Calculated properties

Task: estimate the r2SCAN+U result for monoclinic VO2 [C2/c].
Answer: B/G 1.80, longitudinal sound velocity 7.30 km/s, vt 4.13 km/s, average speed of sound 4.59 km/s, θD 609 K and κL,min 1.7 W/mK
Measurements on VO2.00 (alloy) find a Debye temperature of 700 K (powder, calorimetric, from heat capacity at 150 K, semiconducting phase).

Task: estimate the r²SCAN result for trigonal In4Sb2S9 [P-3c1].
Answer: B/G 3.07, longitudinal sound velocity 4.84 km/s, vt 2.30 km/s, average speed of sound 2.59 km/s, θD 270 K and κL,min 0.64 W/mK

Q: What does r2SCAN+rVV10 give for tetragonal La4Sb2O [I4/mmm] (remark: metallic, and in good metals electrons carry most of the heat)?
A: The B/G is 2.18, the longitudinal sound velocity is 4.11 km/s, the vt is 2.19 km/s, the average speed of sound is 2.45 km/s, the θD is 238 K and the κL,min is 0.50 W/mK.

Task: estimate the r²SCAN result for orthorhombic Mg5ZnN4 [Pmmn].
Answer: B/G 1.83, longitudinal sound velocity 7.99 km/s, vt 4.50 km/s, average speed of sound 5.00 km/s, θD 648 K and κL,min 1.8 W/mK

Q: What does r²SCAN give for Mg6PtSn2 [Immm] (remark: metallic, and in good metals electrons carry most of the heat)?
A: The B/G is 2.64, the longitudinal sound velocity is 4.14 km/s, the vt is 2.08 km/s, the average speed of sound is 2.33 km/s, the θD is 241 K and the κL,min is 0.55 W/mK.

Task: estimate the r²SCAN result for hexagonal Ti6CoGe2 [P-62m] (remark: metallic, and in good metals electrons carry most of the heat).
Answer: B/G 1.88, longitudinal sound velocity 6.40 km/s, vt 3.57 km/s, average speed of sound 3.97 km/s, θD 473 K and κL,min 1.2 W/mK

Task: estimate the r²SCAN result for monticellite (CaMgSiO4) [Pnma].
Answer: B/G 1.88, longitudinal sound velocity 7.87 km/s, vt 4.39 km/s, average speed of sound 4.89 km/s, θD 634 K and κL,min 1.8 W/mK
As measured, it has a longitudinal speed of sound of 7.26 km/s (monticellite), a transverse speed of sound of 3.96 km/s (monticellite) and a Debye temperature of 570 K (monticellite, from elastic constants).

Task: estimate the r²SCAN result for orthorhombic Ti2Rh5Sn [Pbam] (remark: metallic, and in good metals electrons carry most of the heat).
Answer: B/G 2.01, longitudinal sound velocity 5.91 km/s, vt 3.23 km/s, average speed of sound 3.61 km/s, θD 438 K and κL,min 1.1 W/mK

Q: What does r²SCAN give for tetragonal Rh5SnSi [P4/mmm] (remark: metallic, and in good metals electrons carry most of the heat)?
A: The B/G is 2.71, the longitudinal sound velocity is 5.60 km/s, the vt is 2.79 km/s, the average speed of sound is 3.13 km/s, the θD is 378 K and the κL,min is 1.0 W/mK.

Task: estimate the r²SCAN result for tetragonal Rh2MoO6 [P4_2/mnm].
Answer: B/G 3.69, longitudinal sound velocity 7.07 km/s, vt 3.15 km/s, average speed of sound 3.56 km/s, θD 481 K and κL,min 1.5 W/mK

Q: What does r²SCAN give for tetragonal MnRh5Pd2 [I4/mmm] (remark: metallic, and in good metals electrons carry most of the heat)?
A: The B/G is 2.13, the longitudinal sound velocity is 5.61 km/s, the vt is 3.01 km/s, the average speed of sound is 3.36 km/s, the θD is 416 K and the κL,min is 1.1 W/mK.

Q: What does r²SCAN give for orthorhombic Mg8IrSn2 [Immm] (remark: metallic, and in good metals electrons carry most of the heat)?
A: The B/G is 2.21, the longitudinal sound velocity is 4.36 km/s, the vt is 2.32 km/s, the average speed of sound is 2.59 km/s, the θD is 279 K and the κL,min is 0.65 W/mK.